Simulation summary

At the r2SCAN+SOC level, TiNb (P4/mmm) shows a unit cell volume of 34.98 Å³ and a number of formula units Z of 1.
According to r²SCAN, Cu2InGaO4 (C2/m) has a unit cell volume of 196.3 Å³ and a number of formula units Z of 2.
According to r2SCAN+rVV10, CeNBr (P4/nmm) has a unit cell volume of 123.4 Å³ and a number of atoms in the cell of 6.
According to GGA-PBEsol, LaY (P-6m2) has a unit cell volume of 65.80 Å³, a number of formula units Z of 1 and a volume per atom of 32.90 Å³.
At the r2SCAN+rVV10 level, CsK4AgP2 (P63/mmc) shows a unit cell volume (Z = 2) of 536.5 Å³.
According to r2SCAN+rVV10, HfMoN (P4/nmm) has a unit cell volume of 78.30 Å³ and a number of formula units Z of 2.
At the r2SCANh level, Zn15SnS16 (I-43m) shows a unit cell volume (64 atoms) of 1298 Å³.
At the rev-vdW-DF2 level, Sr2RuGa (R3m) shows a unit cell volume (hexagonal axes, Z = 3) of 391.3 Å³.
At the r²SCAN level, HgZn4Se2S2Te (Pm) shows a unit cell volume (20 atoms) of 469.9 Å³.
According to PBEsol+D3(BJ), BiOF (P3m1) has a unit cell volume (3 atoms) of 47.92 Å³ and a volume per atom of 15.97 Å³.
According to PET-MAD-S 1.6 (machine-learned potential), Mg5Cd3Te8 (P222) has a unit cell volume of 547.6 Å³ and a number of formula units Z of 1.
At the GGA-PBEsol level, CdZn3O4 (Pm) shows a unit cell volume of 102.8 Å³ and a number of atoms in the cell of 8.
According to PET-MAD-S 1.6 (machine-learned potential), In2GeS (I-42d) has a unit cell volume of 441.6 Å³ and a number of formula units Z of 4.
According to r²SCAN, Ca3ScNSb2 (Immm) has a unit cell volume of 341.4 Å³, a number of atoms in the cell of 14 and a volume per atom of 24.38 Å³.
According to GGA-PBEsol, Ge7Se6Te (C2/m) has a unit cell volume (28 atoms) of 616.2 Å³ and a volume per atom of 22.01 Å³.
According to r²SCAN, Na4CrTi3S8 (R3m) has a unit cell volume (hexagonal axes, Z = 3) of 875.5 Å³ and a volume per atom of 18.24 Å³.
According to r²SCAN, Ni4Rh (I4/mmm) has a unit cell volume (10 atoms) of 113.3 Å³.
According to rMS-RPBEl, HfIrCuIn (F-43m) has a unit cell volume of 265.6 Å³ and a number of formula units Z of 4.
According to r²SCAN, NiPd (P4/nmm) has a unit cell volume of 51.36 Å³ and a number of formula units Z of 2.
According to r2SCAN+D3(BJ), HgBr (I4/mmm) has a unit cell volume of 243.2 Å³, a number of atoms in the cell of 8 and a volume per atom of 30.40 Å³.
According to GGA-PBE, wurtzite GaAs (P63mc) has a unit cell volume of 95.93 Å³ and a number of atoms in the cell of 4.
According to r²SCAN, Fe2CoPt3 (Cmmm) has a unit cell volume of 329.8 Å³ and a number of atoms in the cell of 24.
At the GGA-PBEsol level, zinc-blende AgI shows a unit cell volume of 270.5 Å³ and a number of atoms in the cell of 8.
According to GGA-PBEsol, ordered Sn0.3Ge0.4Si0.3 (Cm) has a unit cell volume of 499.7 Å³, a number of atoms in the cell of 20 and a volume per atom of 24.99 Å³.
At the r²SCAN level, ReCoB (Pnma) shows a unit cell volume (Z = 4) of 117.4 Å³.
According to PET-OMAD-S (machine-learned potential), CsRbNaYCl6 (F-43m) has a unit cell volume (40 atoms) of 1198 Å³.
According to GGA-PBEsol, MgGa2GeN4 (Pmm2) has a unit cell volume of 93.08 Å³, a number of atoms in the cell of 8 and a volume per atom of 11.63 Å³.
According to r²SCAN, CuGaTeSe (Cc) has a unit cell volume (16 atoms) of 391.8 Å³.
According to r²SCAN, AcPaO4 (C2/m) has a unit cell volume (Z = 4) of 358.1 Å³ and a volume per atom of 14.92 Å³.
According to GGA-PBE, B2 AgMg (Pm-3m) (remark: doubtful) has a unit cell volume of 37.02 Å³ and a number of atoms in the cell of 2.
At the GGA-PBEsol level, macedonite (PbTiO3) shows a unit cell volume (5 atoms) of 62.93 Å³.
According to PET-OMAD-S (machine-learned potential), Mg2CuAgSb2 (P-4m2) has a unit cell volume (Z = 1) of 126.2 Å³ and a volume per atom of 21.03 Å³.